DFT results

We ran r2SCAN on cubic Ta3V (space group Pm-3n) and found that its magnetization M is 0.00 μB per atom.

When tetragonal CrPt9Sb2 (space group P4/mmm) is calculated with r2SCAN, the volume is 16.1 Å³ per atom.

We ran HSE06 on tetragonal WRu8 (space group I4/mmm) (remark: without LO-TO splitting) and found that its highest Γ-point phonon frequency is 232 1/cm.

When a Sb(Sn) center in tetragonal SnF4 (space group I4/mmm) is calculated with r2SCAN+rVV10 with HSE06 band edges, the zero-phonon line (ZPL) for hole capture at q = 0 is 4.53 eV, the d_FC (hole capture, initial charge state 0) is 1.66 eV, the average phonon energy for hole capture in charge state 0 is 68 meV, the HR factor S, lower limit (h⁺ capture, charge state 0) is 24.5, the classical barrier height E_b for nonradiative h⁺ capture at q = 0 is 1.24 eV and the emission peak energy for radiative hole capture in charge state 0 is 2.87 eV.

We ran PBEsol on cubic CrMn2Fe (space group Fm-3m) (remark: doubtful) and found that its volume is 10.8 Å³ per atom.

When Ag2F (10-10) [P-3m1]/SiC2N4 (100) [Pn-3m] is calculated with r2SCAN+rVV10 with HSE06 band edges (remark: this method failed a lab check: a barrier's change between two metals on one substrate), the n-type Schottky barrier is 3.50 eV and the p-type Schottky barrier is 2.06 eV.

When orthorhombic MgAg2Ga4 (space group Imm2) is calculated with r2SCAN, the reflectance at a wavelength of 450 nm is 78 %, the reflectance at a wavelength of 550 nm is 80 %, the reflectance at a wavelength of 633 nm is 80 % and the reflectance at a wavelength of 650 nm is 80 %.

When orthorhombic La3SiO2N3 (space group Fmm2) is calculated with r2SCAN, the average Bader volume of La is 18.0 Å³, the average Bader volume of Si is 3.2 Å³, the average Bader volume of O is 13.1 Å³ and the average Bader volume of N is 15.1 Å³.

When tetragonal ordered Ba0.75Ca0.25B6 (space group P4/mmm) is calculated with r2SCAN, the E_f is -0.49 eV/atom.

When a Fe(Ga) center in orthorhombic Bi3GaS6 (space group Cmc21) (in the growth that favours it most) is calculated with r2SCAN+rVV10 with HSE06 band edges (remark: further charges may be stable), the formation energy for E_F in the middle of the band gap is 0.54 eV.

When triclinic KRhHF6 (space group P1) is calculated with r2SCAN, the first-neighbor distance r(H–F) is 1.08 Å, the first-neighbor distance r(Rh–F) is 1.86 Å and the first-neighbor distance r(K–F) is 2.65 Å.

We ran PBEsol+D3(BJ) on cubic perovskite CsHgF3 (-2.4% biaxial strain in the (111) plane) and found that its E(ε) − E(0) is 3.259 meV per atom and its mean in-plane stress (negative in compression) is -1.169 GPa.

We ran r2SCAN+rVV10 on cubic Sr2As (space group Fm-3m) and found that its mean atoms-in-molecules (AIM) charge on Sr is 1.25 e and its mean atoms-in-molecules (AIM) charge on As is -2.50 e.

We ran r2SCAN+D4 on orthorhombic TiGeTe4 (space group Cmc21) and found that its area-normalized exfoliation energy is 18.8 meV/Å².

We ran r2SCAN+rVV10 on monoclinic AlSCl7 (space group Pc) and found that its mass per unit volume is 2.09 g/cm³, its decomposition energy (negative if stable) is -35 meV per atom and its atomisation energy per atom is 2.81 eV/atom.

When monoclinic ordered Ga0.125Al0.875N (space group Cm) is calculated with r2SCAN, the lattice thermal conductivity κ_a at 300 K from r2SCAN BTE calculations is 124.89 W/mK, the κ_ph(300 K) parallel to b from the Peierls–Boltzmann equation at the r²SCAN level is 147.19 W/mK, the lattice thermal conductivity κ_L in the c direction at 300 K from the phonon BTE with the r2SCAN functional is 137.54 W/mK, the phonon mean free path at which the normalized cumulative κ_L reaches 0.5 (BTE with r2SCAN, T = 300 K) is 656.7 nm, the r2SCAN-BTE orientationally averaged lattice thermal conductivity at 300 K in the isotopically pure limit is 142.86 W/mK and the four-phonon scattering rate of heat-carrying phonons normalized to their total rate at 300 K (Boltzmann equation, r2SCAN functional) is 2.0 %.